Crystal	Functional	Remark	Energy of formation per atom [eV per atom]
non-crystalline 87.6SiO2-9.3TiO2-3.1Y2O3 (mol%)	r²SCAN	a learned potential made the glass	-2.992
amorphous Si86Mg14 oxynitride with 6% N	r²SCAN	a learned potential made the glass	-2.767
non-crystalline Sb25Ge22Se32.3Te20.7	r²SCAN+D3	a learned potential made the glass	-0.073
amorphous Si52Al40Y8 oxynitride with 7% N	r²SCAN	a learned potential made the glass	-2.885